First-principles data

At the PW91 level, Nb1 O8 Ta2 W1 (P2/m) shows a unit-cell volume (Z = 1) of 141.7 Å³ and a volume per atom of 11.81 Å³.
At the r2SCAN meta-GGA level, Ag1 Br1 Cl3 Na3 (Pm-3m) shows a unit-cell volume (8 atoms) of 182.0 Å³.
According to r2SCAN meta-GGA, Ca4 Ni8 Si2 Y1 (I41/a) has a unit-cell volume (60 atoms) of 922.2 Å³.
According to DFT (PBEsol), Al1 C2 Mn4 Sn1 (P-6m2) (remark: not the ground state) has a unit-cell volume (Z = 1) of 91.87 Å³ and a volume per atom of 11.48 Å³.
According to r2SCAN meta-GGA, Al3 Rh2 (I4/mmm) has a unit-cell volume of 137.1 Å³ and a number of formula units Z of 2.
According to DFT-LDA, Ag (Fm-3m) has a unit-cell volume of 64.14 Å³ and a number of atoms in the cell of 4.
At the DFT-LDA level, Ge3C (P63mc) shows a unit-cell volume of 133.2 Å³, a number of atoms in the cell of 8 and a volume per atom of 16.65 Å³.
At the r2SCAN+rVV10 level, Br6 Hf1 Pb1 (R-3) shows a unit-cell volume (hexagonal axes) of 766.1 Å³ and a number of atoms in the cell of 24.
At the DFT (PBE) level, Al8 Ni4 Tm1 (I4/mmm) shows a unit-cell volume of 372.6 Å³, a number of formula units Z of 2 and a volume per atom of 14.33 Å³.
According to r2SCAN meta-GGA, Ag3 Pd3 Pt1 (R-3) has a unit-cell volume (hexagonal axes, Z = 6) of 667.0 Å³ and a volume per atom of 15.88 Å³.
According to rVV10, O5 Sb1 V1 (P4/nmm) (remark: doubtful: it relaxed to a cell whose proportions differ from the given one's by over 8%) has a unit-cell volume (Z = 2) of 190.1 Å³.
At the DFT (PBE) level, wurtzite cadmium selenide (P63mc) shows a unit-cell volume of 119.4 Å³ and a number of atoms in the cell of 4.
At the PET-OMAD-S (machine-learned potential) level, Hg4 La1 Zn1 (Pmma) shows a unit-cell volume (Z = 2) of 273.9 Å³.
According to r2SCAN meta-GGA, Ga1 N1 V6 (R-3) has a unit-cell volume (hexagonal axes) of 302.0 Å³ and a number of formula units Z of 3.
At the vdW-DF-cx level, Ag2 Br1 Cl1 (P4/mmm) shows a unit-cell volume of 89.56 Å³, a number of formula units Z of 1 and a volume per atom of 22.39 Å³.
According to MACE-MPA-0 (machine-learned potential), B2 Ni1 Y1 (Amm2) has a unit-cell volume (8 atoms) of 109.4 Å³.
According to HSE06 hybrid DFT, P1 Si3 Ta4 (R-3m) has a unit-cell volume (hexagonal axes, 24 atoms) of 397.5 Å³.
According to PBE+U, FeF3 (Pm-3m) has a unit-cell volume (4 atoms) of 58.81 Å³ and a volume per atom of 14.70 Å³.
At the SevenNet-l3i5 (machine-learned potential) level, Y3GaCu4O8 (C2/m) shows a unit-cell volume (Z = 2) of 466.4 Å³.
According to r2SCAN meta-GGA, BaBiO3 (C2/m) has a unit-cell volume (Z = 8) of 678.8 Å³.
According to r2SCAN+rVV10, Mo2 S6 Sn1 Zr1 (P6322) has a unit-cell volume of 416.8 Å³, a number of atoms in the cell of 20 and a volume per atom of 20.84 Å³.
At the vdW-DF-cx level, HfNF (P4/nmm) shows a unit-cell volume (6 atoms) of 78.42 Å³.
According to r2SCAN meta-GGA, Be3 Pt4 Ta1 (P4/mmm) has a unit-cell volume (Z = 1) of 99.92 Å³ and a volume per atom of 12.49 Å³.
At the DFT-LDA level, SnSe (tin monoselenide) (F-43m) shows a unit-cell volume of 285.4 Å³ and a number of atoms in the cell of 8.
At the PET-OMat-S (machine-learned potential) level, Ge3 Si2 Zr1 (P3m1) shows a unit-cell volume of 144.6 Å³ and a number of atoms in the cell of 6.
According to r2SCAN+rVV10, PtHfS4 (R-3m) has a unit-cell volume (hexagonal axes, 18 atoms) of 382.3 Å³ and a volume per atom of 21.24 Å³.
According to HSE06 hybrid DFT, tetragonal cesium superoxide has a unit-cell volume of 149.9 Å³, a number of atoms in the cell of 6 and a volume per atom of 24.99 Å³.
At the SCAN level, Ag1 Y4 Zn1 (P4/mmm) shows a unit-cell volume of 160.6 Å³, a number of formula units Z of 1 and a volume per atom of 26.77 Å³.
According to DFT (PBE), Ge3 O8 Zr1 (P-4m2) has a unit-cell volume of 141.6 Å³, a number of formula units Z of 1 and a volume per atom of 11.80 Å³.
At the r2SCAN meta-GGA level, Al2 Bi2 K2 O7 (P-3m1) shows a unit-cell volume (13 atoms) of 230.2 Å³.
According to r2SCAN meta-GGA, Pd3 Sc2 Y1 (P4/mmm) has a unit-cell volume of 114.3 Å³ and a number of formula units Z of 1.
According to r2SCAN meta-GGA, F2 Mg1 Mn1 O8 P2 V1 (P-1) has a unit-cell volume (15 atoms) of 175.5 Å³.